Computed values

Y3Co2Au (P4/mmm) | r2SCAN with spin–orbit coupling | cobalt orbital moment m$_{orb}$ for S ∥ c 0.056 μB | m$_{orb}$(Co) for M ∥ a 0.064 μB
rhombohedral BiCuP$_{2}$Se$_{6}$ (R-3, No. 148) | hybrid DFT (HSE06) | calculated 1L band gap 2.24 eV
rhombohedral IrCo$_{2}$Al$_{4}$ (R-3m, No. 166) | PET-OMat-S (machine-learned potential) | volume per atom 14 Å^3/atom
rhombohedral Cu$_{2}$NbVO$_{6}$ (R3, No. 146) | DD-RSH-CAM | calculated VBM–CBM gap 1.9 eV
tetragonal TmZn$_{12}$ (I4/mmm, No. 139) | DFT (r2SCAN) | wavelength of the reflectance dip 660 nm | reflectivity at the dip 60 %
monoclinic Sr$_{2}$InTaO$_{6}$ (C2/m, No. 12), tantalum-site vacancy (V$_\text{Ta}$), Δμ at the growth limit of lowest defect ΔH$_{f}$ | r2SCAN with HSE06 band edges (remark: further charges may be stable) | E$_{f}$(q = +3, E$_{F}$ = E$_{VBM}$) 2.85 eV | E$_{f}$(q = +2, E$_{F}$ = E$_{VBM}$) 4.04 eV | E$_{f}$(q = +1, E$_{F}$ = E$_{VBM}$) 5.60 eV | E$_{f}$(q = 0, E$_{F}$ = E$_{VBM}$) 7.21 eV | E$_{f}$(q = -1, E$_{F}$ = E$_{VBM}$) 8.74 eV | E$_{f}$(q = -2, E$_{F}$ = E$_{VBM}$) 11.00 eV
CuBi3 (Pnma) | r2SCAN+rVV10 | magnetic moment per atom 0.0 Bohr magnetons per atom
monoclinic Ba$_{2}$Sn$_{3}$O$_{8}$(110) surface (C2/m, No. 12), 17.1 Å thin film | hybrid DFT (HSE06) | surface ionization energy 5.9 eV
Rh5Pt6In (Cmmm) | r2SCAN with spin–orbit coupling | theoretical (BH)_max 23 kJ/m³ | μ₀M_spin 0.34 T
monoclinic InGaZnO$_{4}$ (IGZO) (P2/m, No. 10), complex formed by tin on the gallium site and tungsten on the indium site (Sn$_\text{Ga}$–W$_\text{In}$), long-range-ordered alloy | hybrid DFT (HSE06) (remark: Sn_Ga–W_In(+3) can rearrange into a lower defect; Sn_Ga–W_In(+2) can rearrange into a lower defect) | (3+/2+) thermodynamic transition level above the valence band edge 2.32 eV | (3+/2+) thermodynamic transition level below the conduction band edge 0.66 eV
monoclinic KCr$_{5}$O$_{8}$ (C2/m, No. 12) | r2SCAN+U | m$_{e}$* 4.60 m0
orthorhombic YCoC$_{2}$ (Amm2, No. 38) | DFT (r2SCAN) | D$_{calc}$ 5.98 g/cc | signed distance to the hull of all other phases (positive above) 5 meV atom⁻¹ | cohesive energy 6.40 eV atom⁻¹ | Fermi-level density of states 0.35 per eV per atom